First-principles data

InCr2VO8 in C2/m by r2SCAN (remark: another spin order may be lower) => net moment 2.00 μB/formula unit
barium yttrium cobalt oxide (Ba2Y2Co4O11) in P4/mmm by r2SCAN => net moment 1.00 μB/formula unit
cobalt gallium germanide (Co3Ga2Ge) in Cmmm by r2SCAN => net moment 1.93 μB/formula unit
gold iron zirconium fluoride (AuFeZr2F11) in C2/m by PBE+U (remark: another spin order may be lower) => net moment 4.00 μB/formula unit
LiNiIr2 intermetallic in Imm2 by r2SCAN => net moment 0.00 μB/formula unit
CoFe2Pt4Ni5 intermetallic in Pmm2 by LDA (remark: another spin order may be lower) => net moment 12.28 μB/formula unit
Na3CaFe2(PO4)3 in C2/c by r2SCAN+U => net moment 0.00 μB/formula unit
Th2Te in P4/nmm by r2SCAN+rVV10 => net moment 0.00 μB/formula unit